Computed values

| crystal | space group | theory | remark | result |
|---|---|---|---|---|
| Zn2Mn3O8 | P6_3mc | r2SCAN+U and HSE06 | signs depend on the cell's orientation | piezo coefficient d15 0.3 pC/N; piezo coefficient d31 0.5 pC/N; piezo coefficient d33 0.1 pC/N |
| Li2AgSb | F-43m | r2SCAN meta-GGA | signs depend on the cell's orientation | piezo coefficient d14 0.8 pC/N |
| BaYCuFeO5 | P4mm | PBEsol+U | signs depend on the cell's orientation | piezo coefficient d15 8.2 pC/N; piezo coefficient d31 -2.2 pC/N; piezo coefficient d33 18.0 pC/N |
| MgZn7O8 | Cm | r2SCAN meta-GGA | signs depend on the cell's orientation | piezo coefficient d11 12.6 pC/N; piezo coefficient d12 -6.2 pC/N; piezo coefficient d13 -6.0 pC/N; piezo coefficient d15 0.0 pC/N; piezo coefficient d24 -0.3 pC/N; piezo coefficient d26 -12.3 pC/N |
| SrMnTeO6 | P312 | r2SCAN+U and HSE06 | signs depend on the cell's orientation | piezo coefficient d14 -3.2 pC/N; piezo coefficient d22 -2.5 pC/N |
| Cu2Al2Te3Se | C2 | r2SCAN+rVV10 and r2SCAN | signs depend on the cell's orientation | piezo coefficient d34 0.5 pC/N; piezo coefficient d36 -0.2 pC/N |
| CaZn7O8 | P3m1 | r2SCAN meta-GGA | signs depend on the cell's orientation | piezo coefficient d15 -14.4 pC/N; piezo coefficient d22 -1.4 pC/N; piezo coefficient d31 -7.5 pC/N; piezo coefficient d33 16.2 pC/N |
| SnB4S7 | Pmn2_1 | r2SCAN meta-GGA | signs depend on the cell's orientation | piezo coefficient d15 1.0 pC/N; piezo coefficient d24 6.3 pC/N; piezo coefficient d31 1.5 pC/N; piezo coefficient d32 1.1 pC/N; piezo coefficient d33 3.0 pC/N |
| SnB2O3F2 | P31m | r2SCAN meta-GGA | signs depend on the cell's orientation | piezo coefficient d11 -1.2 pC/N; piezo coefficient d15 22.3 pC/N; piezo coefficient d31 1.5 pC/N; piezo coefficient d33 23.0 pC/N |
| Ba4In6O13 | Iba2 | r2SCAN meta-GGA | signs depend on the cell's orientation | piezo coefficient d15 1.2 pC/N; piezo coefficient d24 -8.2 pC/N; piezo coefficient d31 1.6 pC/N; piezo coefficient d32 -4.8 pC/N; piezo coefficient d33 3.1 pC/N |
| MgNiAl4O8 | R3m | r2SCAN+U and HSE06 | signs depend on the cell's orientation | piezo coefficient d15 -1.7 pC/N; piezo coefficient d22 0.8 pC/N; piezo coefficient d31 -0.5 pC/N; piezo coefficient d33 1.3 pC/N |
| MgAl2Te3Se | P1 | r2SCAN+rVV10 and r2SCAN | signs depend on the cell's orientation | piezo coefficient d31 1.2 pC/N; piezo coefficient d32 -1.4 pC/N; piezo coefficient d33 0.2 pC/N; piezo coefficient d34 0.9 pC/N; piezo coefficient d35 0.7 pC/N; piezo coefficient d36 -6.5 pC/N |
| Zn2SnSiAs4 | I-4 | r2SCAN meta-GGA | signs depend on the cell's orientation | piezo coefficient d14 1.0 pC/N; piezo coefficient d15 -0.3 pC/N; piezo coefficient d31 -0.6 pC/N; piezo coefficient d36 2.1 pC/N |
| La3MnO6 | Cmc2_1 | r2SCAN+U and HSE06 | signs depend on the cell's orientation | piezo coefficient d15 -0.7 pC/N; piezo coefficient d24 0.1 pC/N; piezo coefficient d31 0.2 pC/N; piezo coefficient d32 -2.4 pC/N; piezo coefficient d33 -0.3 pC/N |
| SbB3O6 | C2 | r2SCAN meta-GGA | signs depend on the cell's orientation | piezo coefficient d14 1.8 pC/N; piezo coefficient d16 -8.1 pC/N; piezo coefficient d21 2.5 pC/N; piezo coefficient d22 -14.1 pC/N; piezo coefficient d23 -0.8 pC/N; piezo coefficient d25 4.3 pC/N |
| Ag3Ge5P6 | I-43m | r2SCAN meta-GGA | signs depend on the cell's orientation | piezo coefficient d14 -2.2 pC/N |
| benitoite-type BaTiGe3O9 | - | r2SCAN meta-GGA | signs depend on the cell's orientation | piezo coefficient d22 -1.1 pC/N |
| AgGa5Se4S4 | P-42m | r2SCAN meta-GGA | signs depend on the cell's orientation | piezo coefficient d14 4.3 pC/N; piezo coefficient d36 2.9 pC/N |
| NiAsO4 | I41md | r2SCAN+U and HSE06 | signs depend on the cell's orientation | piezo coefficient d15 -1.5 pC/N; piezo coefficient d31 -5.7 pC/N; piezo coefficient d33 7.7 pC/N |